Computed values

r²SCAN gives PdRhBaAs2 in I-4m2 an arsenic electric field gradient (Vzz) of -1.80 ×10²¹ V/m², an arsenic electric field gradient (EFG) asymmetry parameter of 0.75, a size of the As NMR quadrupolar coupling CQ of 13.5 MHz and a highest pure quadrupole resonance frequency of arsenic of 7.36 MHz. r²SCAN predicts that IrCo3 in Pm-3m has a spectral reflectance R(λ) at 450 nm of 60 %, a spectral reflectance R(λ) at 550 nm of 66 %, a spectral reflectance R(λ) at 633 nm of 64 % and a spectral reflectance R(λ) at 650 nm of 65 %. r²SCAN gives Sn3Cd3La2 in Pmmm an imaginary part of the dielectric constant due to interband transitions at 0.5 eV of 106, an imaginary part of the dielectric constant due to interband transitions at 0.75 eV of 52, an imaginary part of the dielectric constant due to interband transitions at 1 eV of 34, an imaginary part of the dielectric constant due to interband transitions at 1.25 eV of 38, an imaginary part of the dielectric constant due to interband transitions at 1.5 eV of 31 and an imaginary part of the dielectric constant due to interband transitions at 2 eV of 17. r2SCAN+rVV10 predicts that LiCsS in P4/nmm has a m*_DOS (electrons) of 1.5 m0, an effective conduction band density of states (300 K) of 4.6e+19 cm^-3, a CB1–CB2 separation of 0.85 eV, a hole effective mass mh* of 1.8 m0, a mh* (DOS) of 4.0 m0 and an effective density of states in the valence band at 300 K of 2e+20 cm^-3. r2SCAN+rVV10 gives Co7Mo6 in R-3m a magnetization M of 0.88 Bohr magnetons per atom. r2SCAN+rVV10 with HSE06 band edges predicts that O on Se's site in InSiSe3 in C2/m (site 4i at 0.42 0 0.76, in the growth that favours it most) has an E_f(q = +2, EF = E_VBM) of 1.60 eV and an E_f(q = 0, EF = E_VBM) of 1.53 eV. r2SCAN+rVV10 gives Sr5Si2P6 in Pbam a m*_DOS (electrons) of 0.38 m0, an effective conduction band density of states (300 K) of 5.8e+18 cm^-3, a CB1–CB2 separation of 0.21 eV, a hole effective mass mh* of 0.62 m0, a mh* (DOS) of 2.6 m0 and an effective density of states in the valence band at 300 K of 1.1e+20 cm^-3. r²SCAN predicts that InAu4MgY2 in P4/mmm has an unscreened intraband plasma energy of 5.88 eV, a lowest unscreened intraband plasma energy over electric-field directions of 5.78 eV, a first (lowest) plasmon energy of 11.75 eV, a −ε′/ε″ (633 nm) of 1.2, a solar absorptance of an opaque sample of 29 % and a visible transmittance T_vis at a film thickness of 10 nm of 42 %. r²SCAN predicts that Mg2Pd6B in Fm-3m has a ħω_p of 4.42 eV, an rms electron group velocity at EF of 6.65 ×10⁵ m/s and an electrical resistivity times electron MFP of 17.3 ×10⁻¹⁶ Ω m². r²SCAN predicts that RuTbSr2O6 in P2_1/c has an elastic stiffness C11 of 231 GPa, an elastic stiffness C12 of 132 GPa, an elastic stiffness C13 of 92.5 GPa, an elastic stiffness C22 of 234 GPa, an elastic stiffness C23 of 80.0 GPa and an elastic stiffness C33 of 281 GPa. r2SCAN+rVV10 predicts that InSe monolayer in contact with Ta(100) (remark: the sheet didn't stay whole) has an unrelaxed work of separation W_sep of 3.89 J m-2, an interfacial spacing of 1.97 angstrom, a work function Φ of the contact of 3.83 eV and a ΔE_vac on adding the sheet of 1.26 eV. r²SCAN predicts that Al9Mg4CuSi9O36 in P2 has an enthalpy of formation of -3.05 eV atom⁻¹. r2SCAN + SOC predicts that electrons in IOF3 in P212121 has a thermopower S with 1e+18 carriers/cm³ at 300 K of -476 uV/K, a thermopower S with 1e+19 carriers/cm³ at 300 K of -281 uV/K and a thermopower S with 1e+20 carriers/cm³ at 300 K of -113 uV/K. r²SCAN gives Tl2Si2Se5 in Cmcm an enthalpy of formation of -0.56 eV atom⁻¹. r2SCAN+rVV10 predicts that V4CTe5 in C2/m has an enthalpy of formation of -0.40 eV atom⁻¹. AMSET (on r2SCAN's bands) predicts that Mg2BaP2 in P-3m1 has an electron mobility μn in the solar cell of 54.5 cm2/V·s and a hole mobility (μh) of the cell's absorber of 23.7 cm2/V·s.